First-principles data

| formula | symmetry | theory | remark | result |
|---|---|---|---|---|
| Zr3NbMoMnGe3 | Immm | r2SCAN meta-GGA | - | total magnetic moment 0.00 μB/formula unit |
| Cu2NCl | P42 | DFT (PBE) | another spin order may be lower | magnetic moment per formula unit 0.82 μB |
| Pd5Bi4 | Pmm2 | r2SCAN meta-GGA | - | magnetic moment 0.00 μB/formula unit |
| LuMn2O4 | I4_1/a | r2SCAN meta-GGA | - | magnetic moment per formula unit 0.00 μB |
| Ta2HgC | P6_3/mmc | r2SCAN meta-GGA | - | total spin moment 0.00 μB per formula unit |
| V2P3O10 | P2_1/m | r²SCAN+U | - | total spin moment 0.00 μB per formula unit |
| NiPtGeO5 | Cc | r²SCAN+U | the magnetic order is undecided | net moment per formula unit 0.00 μB |
| TaMnRu2 | P4/mmm | r2SCAN meta-GGA | other calculations of this phase find no net moment | net moment 3.98 μB/formula unit |
| Cu16Si11O24 | P-4 | r2SCAN meta-GGA | - | total magnetic moment 0.00 μB/formula unit |
| Th3O4NF | P3m1 | HSE06 hybrid DFT | - | magnetic moment per formula unit 0.00 μB |
| BaAc2GeSe2 | Pmma | r²SCAN+rVV10 | - | total magnetic moment 0.00 μB per formula unit |
| NpCo2Ge2 | I4/mmm | DFT (PBEsol) | other calculations of this phase find no net moment | magnetic moment 4.01 μB per formula unit |
| Th3GeO4 | R-3m | r2SCAN meta-GGA | - | total spin moment per formula unit 0.00 μB |
| Cs3RbO2 | R-3m | r²SCAN+rVV10 | - | net moment per formula unit 0.00 μB |
| VSnS2Se2 | C2/m | DFT (PBE) | another spin order may be lower | magnetic moment 0.79 μB per formula unit |
| Ta2NbN5 | Cmcm | r2SCAN meta-GGA | - | magnetic moment per formula unit 0.00 μB |
| UScC2 | R-3m | DFT (PBEsol) | - | magnetic moment 0.00 μB/formula unit |
| UPt2In | I4/mmm | HISS | - | magnetic moment per formula unit 0.00 μB |
| TiVBr6 | P-31m | HISS | - | net magnetic moment 0.00 μB/formula unit |
| Tb5Ni2Bi | I4/mcm | r2SCAN meta-GGA | 4f moments left out | magnetic moment 0.00 μB per formula unit |
| YPt3Al2 | P6_3/mmc | r2SCAN meta-GGA | - | total spin moment 0.00 μB per formula unit |
| KPbLuF6 | P-6 | DFT (PBE) | - | total magnetic moment per formula unit 0.00 μB |
| Au2CrO2 | P-3m1 | r²SCAN+rVV10 | another spin order may be lower | net moment per formula unit 2.70 μB |
| MnPd4Sn | C2/m | r2SCAN meta-GGA | - | total magnetic moment 0.00 μB/formula unit |